compound & theory & remark & result \\
\hline
SrBi2O4(100)/Ga4GeO8(001) heterojunction & r2SCAN+rVV10 with HSE06 band edges & - & VBM of SrBi2O4 relative to Ga4GeO8 3.02 eV; CBM of SrBi2O4 relative to Ga4GeO8 2.31 eV \\
MnTe(10-10)/BaH2(001) heterojunction & r2SCAN+rVV10 with HSE06 band edges & - & VBM of MnTe relative to BaH2 1.47 eV; CBM of MnTe relative to BaH2 -1.35 eV \\
Zr3GeO8(001)/Ca2Sn(100) heterojunction & r2SCAN+rVV10 with HSE06 band edges & - & VBM of Zr3GeO8 relative to Ca2Sn -4.18 eV; CBM of Zr3GeO8 relative to Ca2Sn 1.16 eV \\
Fm-3m K2SiF6(111) on Fd-3m Si(111), fit 3 & r2SCAN+rVV10 with HSE06 band edges & - & VBM of K2SiF6 relative to Si -4.86 eV; CBM of K2SiF6 relative to Si 4.22 eV \\
I-42d CuInS2(103) on I-42d CuGaS2(103) & r2SCAN+rVV10 & not checked against measurements & VBM of CuInS2 relative to CuGaS2 0.05 eV; CBM of CuInS2 relative to CuGaS2 -0.89 eV \\
SrIn2P2(0001)/AgInSe2(110) heterojunction & r2SCAN+rVV10 with HSE06 band edges & - & VBM of SrIn2P2 relative to AgInSe2 0.63 eV; CBM of SrIn2P2 relative to AgInSe2 0.75 eV \\
AgGaSe2(103)/CuGaTe2(103) heterojunction & HSE06 hybrid DFT & not checked against measurements & VBM of AgGaSe2 relative to CuGaTe2 -0.83 eV; CBM of AgGaSe2 relative to CuGaTe2 -0.64 eV \\
Ia-3 Y2O3(110) on P-3m1 CaMg2Sb2(10-11) & r2SCAN+rVV10 with HSE06 band edges & - & VBM of Y2O3 relative to CaMg2Sb2 -4.12 eV; CBM of Y2O3 relative to CaMg2Sb2 0.385 eV \\
SnO2(100)/perovskite CaSnO3(001) heterojunction & r2SCAN+rVV10 with HSE06 band edges & - & VBM of SnO2 relative to CaSnO3 0.444 eV; CBM of SnO2 relative to CaSnO3 -0.911 eV \\
P-3m1 Ge2Sb2Te5(0001) on F-43m SiC(110) & r2SCAN+rVV10 with HSE06 band edges & - & VBM of Ge2Sb2Te5 relative to SiC 1.31 eV; CBM of Ge2Sb2Te5 relative to SiC -0.58 eV \\
CuGaTe2(110)/ZnTe(110) heterojunction & r2SCAN+rVV10 with HSE06 band edges & - & VBM of CuGaTe2 relative to ZnTe 0.416 eV; CBM of CuGaTe2 relative to ZnTe -0.418 eV \\
ZnSiAs2(100)/CuBr(100) heterojunction, fit 2 & r2SCAN+rVV10 with HSE06 band edges & this method missed its lab check & VBM of ZnSiAs2 relative to CuBr 0.12 eV; CBM of ZnSiAs2 relative to CuBr -0.38 eV \\